[r2SCAN+rVV10] film of sulvanite-type Cu3VSe4(110) on tetragonal CuInSe2(110): ideal work of separation (W_sep) = 0.635 J/m2, minimum interfacial distance = 2.29 Å
[r2SCAN+rVV10] P63/mmc Mg(10-11) on P63/mcm Ti5Si3(10-10), fit 2: ideal work of separation (W_sep) = 2.62 J/m2, minimum interfacial distance = 2.71 Å, Φ(film) − Φ(substrate) = 0.184 eV
[r2SCAN+rVV10] film of cubic RbF(100) on rhombohedral RbNdS2(10-11): ideal work of separation (W_sep) = 0.248 J/m2, minimum interfacial distance = 2.61 Å, interface dipole barrier = 0.123 eV
[r2SCAN+rVV10] PbWO4(101) (scheelite type) covered by Cr(110) (remark: this method failed a lab check: a work of adhesion's change between two substrates): separation work = 1.25 J/m2, work of adhesion (capped at twice the metal surface energy) = 1.25 J/m2, contact angle = 127 °
[r2SCAN+rVV10] film of cubic PbS(100) on orthorhombic SrH2(011): ideal work of separation (W_sep) = 0.640 J/m2, minimum interfacial distance = 2.28 Å, interface dipole barrier = 0.634 eV
[r2SCAN+rVV10] film of tetragonal Zr2Ni(101) on trigonal PtSe2(0001): ideal work of separation (W_sep) = 2.56 J/m2, minimum interfacial distance = 2.33 Å, Φ(film) − Φ(substrate) = -1.37 eV
[r2SCAN+rVV10] film of tetragonal AlInAs2(001) [zincblende (100)] on chalcopyrite ZnSnSb2(100): ideal work of separation (W_sep) = 0.78 J/m2, minimum interfacial distance = 2.52 Å, interface dipole barrier = -0.43 eV
[r2SCAN+rVV10] film of cubic ScAuSn(100) on tetragonal SnF4(001): ideal work of separation (W_sep) = 1.53 J/m2, minimum interfacial distance = 1.88 Å, interface dipole barrier = -3.06 eV
[r2SCAN+rVV10] film of cubic SnTe(110) on tetragonal ZnSiAs2(110): ideal work of separation (W_sep) = 0.496 J/m2, minimum interfacial distance = 2.66 Å, interface dipole barrier = -0.410 eV
[r2SCAN+rVV10] film of tetragonal Nb3B2(100) on rhombohedral Ba3Nb2O8(01-12) (remark: this method failed a lab check: work of separation): ideal work of separation (W_sep) = 1.59 J/m2
[r2SCAN+rVV10] film of cubic PbSe(100) on orthorhombic YCuS2(100): ideal work of separation (W_sep) = 0.40 J/m2, minimum interfacial distance = 2.89 Å, interface dipole barrier = -0.63 eV
[r2SCAN+rVV10] Ti-terminated Ti2AlC(0001) (211 MAX type) covered by CuZn(110): separation work = 4.01 J/m2, work of adhesion (capped at twice the metal surface energy) = 3.23 J/m2, contact angle = 0 °, metal–substrate distance = 2.22 Å
[r2SCAN+rVV10] film of A15 Nb3Au(100) on δ-Ni2Si(100): ideal work of separation (W_sep) = 4.45 J/m2, minimum interfacial distance = 2.49 Å, Φ(film) − Φ(substrate) = -0.805 eV
[r2SCAN+rVV10] film of orthorhombic Ba5Sb4(100) on cubic ScNiBi(100): ideal work of separation (W_sep) = 1.40 J/m2, minimum interfacial distance = 2.55 Å, interface dipole barrier = 0.40 eV
[r2SCAN+rVV10] film of hexagonal WS2(0001) on 6H SiC(0001)B: ideal work of separation (W_sep) = 0.64 J/m2, minimum interfacial distance = 2.30 Å, interface dipole barrier = -0.34 eV
[r2SCAN+rVV10] Ti(0001) on InTaO4(010) (wolframite structure) (remark: this method failed its lab check): separation work = 3.82 J/m2, work of adhesion (capped at twice the metal surface energy) = 3.82 J/m2, contact angle = 54 °
[r2SCAN+rVV10] film of orthorhombic NbB(010) on orthorhombic CoB(001): ideal work of separation (W_sep) = 4.89 J/m2, minimum interfacial distance = 2.15 Å, Φ(film) − Φ(substrate) = -0.78 eV
[r2SCAN+rVV10] film of cubic RuGe(100) on tetragonal SnO2(100): ideal work of separation (W_sep) = 1.46 J/m2, minimum interfacial distance = 1.82 Å, interface dipole barrier = -1.46 eV
[r2SCAN+rVV10] film of α-Al(111) on antifluorite K2S(111) (remark: this method failed a lab check: work of separation): ideal work of separation (W_sep) = 0.261 J/m2
[r2SCAN+rVV10] CuAu(101) on Ti-ended Ti2SnC(0001) (211 MAX structure): separation work = 4.03 J/m2, work of adhesion (capped at twice the metal surface energy) = 2.81 J/m2, contact angle = 0 °, metal–substrate distance = 2.32 Å
[r2SCAN+rVV10] Pm-3m SmRh(110) on Ama2 Sr2SnS4(010) (remark: this method failed a lab check: work of separation): ideal work of separation (W_sep) = 2.15 J/m2
[r2SCAN+rVV10] film of vacancy-ordered double perovskite Cs2ZrCl6(110) on tetragonal AlInAs2(100) [zincblende (110)]: ideal work of separation (W_sep) = 0.14 J/m2, minimum interfacial distance = 2.41 Å, interface dipole barrier = -0.99 eV
[r2SCAN+rVV10] film of cubic TaIr3(100) on chalcopyrite CuAlTe2(001) (remark: this method failed a lab check: work of separation): ideal work of separation (W_sep) = 2.86 J/m2
[r2SCAN+rVV10] film of C15 NdMg2(110) on tetragonal LaCuOSe(100) (remark: this method failed a lab check: work of separation): ideal work of separation (W_sep) = 1.57 J/m2